DFT results

Cu3As (tricopper arsenide) in P63/mmc, #194 | r²SCAN | compression modulus 134 GPa
YTiPt4Al2 in P-6m2, #187 | GGA-PBEsol | compression modulus 163 GPa
Tm4Ir7Ge6 in Im-3m | r²SCAN | compression modulus 181 GPa
LaIr6Sn4 in P-6m2, #187 | r²SCAN | compression modulus 188 GPa
LaRhAl3 in I4mm, #107 | r²SCAN | compression modulus 92 GPa
TaVI6 in Fdd2 | r²SCAN | compression modulus 8 GPa
BaHCl in P4/nmm | r2SCAN+rVV10 | compression modulus 38 GPa
TiVRhAl in F-43m, #216 | r²SCAN | compression modulus 173 GPa